DFT results

TiBe12 (titanium beryllide) (space group I4/mmm) / PBEsol / cell volume (Z = 2) 220.0 Å³
Sb2TeS2 (space group R3m) / optB86b-vdW / cell volume (hexagonal axes) 401.4 Å³ / number of formula units Z 3 / volume per atom 26.76 Å³
ZrTi7N4 (space group Imm2) / PBEsol / cell volume 300.2 Å³ / number of atoms in the cell 24
Cr5Cu (space group P4/mmm) / r2SCAN+rVV10 / cell volume 68.14 Å³ / number of formula units Z 1 / volume per atom 11.36 Å³
KNaGdTaO5 (space group P4/nmm) / r²SCAN / cell volume (18 atoms) 263.7 Å³
ordered Rb0.5K0.5Cl (space group P4/mmm) / MS2 / cell volume 136.1 Å³ / number of atoms in the cell 4 / volume per atom 34.04 Å³
AgSbSe (space group Pnma) / r²SCAN / cell volume 353.8 Å³ / number of atoms in the cell 12
Ag2InBS4 (space group I-4) / r2SCAN+D4 / cell volume 319.7 Å³ / number of atoms in the cell 16
GaAl3N4 (space group Pmn21) / HSE06 / cell volume 169.9 Å³ / number of formula units Z 2 / volume per atom 10.62 Å³
Ba3O(CO4) (space group Pnma) / r²SCAN / cell volume 573.8 Å³ / number of atoms in the cell 36 / volume per atom 15.94 Å³
SbSeO (space group I4/mmm) / LDA / cell volume 220.7 Å³ / number of formula units Z 4
NaZn(OH)3·3H2O (space group P-1) / r2SCAN+rVV10 / cell volume 282.9 Å³ / number of formula units Z 2
ScHf4N5 (space group R-3m) / PBEsol / cell volume (hexagonal axes) 340.2 Å³ / number of atoms in the cell 30
cubic calcium hexafluorozirconate (space group Fm-3m) / HSE06 / cell volume 624.4 Å³ / number of atoms in the cell 32
Cu2CdSnTe2S2 (space group C2) / r2SCAN+rVV10 / cell volume (16 atoms) 400.0 Å³
Zr8In (space group I4/mmm) / PET-OMat-S (machine-learned potential) / cell volume (Z = 2) 414.6 Å³
Y2Pt2Ga3 (space group P-1) / PBEsol / cell volume (Z = 1) 129.6 Å³ / volume per atom 18.51 Å³
Sc5Pd4Pt5ZnSn4 (space group Imm2) / r²SCAN / cell volume 679.1 Å³ / number of formula units Z 2 / volume per atom 17.87 Å³
Ni2AgCu3Al2 (space group R3m) / PBEsol / cell volume (hexagonal axes) 297.0 Å³ / number of atoms in the cell 24
ilmenite cobalt titanate / MACE-MPA-0 (machine-learned potential) / cell volume (hexagonal axes) 319.6 Å³ / number of atoms in the cell 30
ScHfSi2 (space group Amm2) / r²SCAN / cell volume 139.0 Å³ / number of atoms in the cell 8
CdSO4 (cadmium sulfate) (space group R-3) / r2SCAN+rVV10 / cell volume (hexagonal axes, 36 atoms) 445.0 Å³ / volume per atom 12.36 Å³
SrMnBi2 (space group P4/nmm) / MACE-MPA-0 (machine-learned potential) / cell volume 243.3 Å³ / number of formula units Z 2 / volume per atom 30.41 Å³
CoAu8 (space group I4/mmm) / r²SCAN / cell volume (Z = 2) 306.4 Å³
IrVO4 (space group Cmcm) / r2SCAN+U / cell volume (Z = 4) 296.4 Å³
NaHTe (space group P4/nmm) / r2SCAN+D4 / cell volume (6 atoms) 155.5 Å³ / volume per atom 25.91 Å³
CdGa4Sb4Se (space group R3m) / PBEsol / cell volume (hexagonal axes, 30 atoms) 855.1 Å³
Ce4TeSe3F4 (space group I4mm) / SevenNet-0 (machine-learned potential) / cell volume (24 atoms) 501.9 Å³ / volume per atom 20.91 Å³
M'-type gadolinium tantalate / r2SCANh / cell volume 150.9 Å³ / number of formula units Z 2
SbNbSe4 (space group P-6m2) / PBE+D3(BJ) / cell volume 138.7 Å³ / number of formula units Z 1
HfGe (space group Fm-3m) / r2SCAN-L / cell volume 159.3 Å³ / number of formula units Z 4
ScAm(BO3)2 (space group R-3) / r²SCAN / cell volume (hexagonal axes) 344.1 Å³ / number of formula units Z 3